[DFT-PBEsol] Ag2Cu2In (R-3m, No. 166): unit cell volume (hexagonal axes, 15 atoms) = 239.9 Å³
[rev-vdW-DF2] Hf2SSe5Sn (P3m1, No. 156): unit cell volume (Z = 1) = 228.5 Å³
[PET-OMAD-S (machine-learned potential)] In5AlN4As2 (P3m1): unit cell volume = 217.1 Å³, number of atoms in the cell = 12
[EAM (force field)] AgAl3Ti2 (Cmmm, No. 65) (remark: doubtful: it relaxed to a cell whose proportions differ from the given one's by over 8%): unit cell volume (Z = 2) = 208.9 Å³, volume per atom = 17.41 Å³
[DFT-r2SCAN] IrMnZn4 (Immm, No. 71) (remark: not the ground state): unit cell volume = 164.9 Å³, number of formula units Z = 2
[MACE-MPA-0 (machine-learned potential)] HfZrO4 (HZO) (P-4m2, No. 115): unit cell volume (6 atoms) = 69.21 Å³
[DFT-PBEsol] TiPt7Si5Ge3 (Pm): unit cell volume = 246.9 Å³, number of formula units Z = 1, volume per atom = 15.43 Å³
[DFT-r2SCAN] HfSb3 (Cmcm, No. 63): unit cell volume (16 atoms) = 395.5 Å³, volume per atom = 24.72 Å³
[revTPSS] kotulskite (palladium monotelluride) (P6_3/mmc, No. 194): unit cell volume = 84.36 Å³, number of formula units Z = 2
[rSCAN] half-Heusler NbFeBi (F-43m): unit cell volume = 220.8 Å³, number of formula units Z = 4
[r²SCAN+rVV10] BrCsI2Sn (Pnma, No. 62): unit cell volume (20 atoms) = 861.2 Å³
[DFT-r2SCAN] Ag3OPS3 (Cm, No. 8): unit cell volume = 323.2 Å³, number of atoms in the cell = 16, volume per atom = 20.20 Å³
[DFT-r2SCAN] In3Ti2N5 (P1): unit cell volume = 1116 Å³, number of formula units Z = 8
[DFT-PBEsol] C4GeSi5 (P3m1, No. 156): unit cell volume = 123.4 Å³, number of formula units Z = 1
[DFT-PBEsol] BGaP2 (P3m1, No. 156): unit cell volume (Z = 2) = 124.6 Å³, volume per atom = 15.57 Å³
[DFT-r2SCAN] orthorhombic calcium metatantalate: unit cell volume = 446.4 Å³, number of atoms in the cell = 36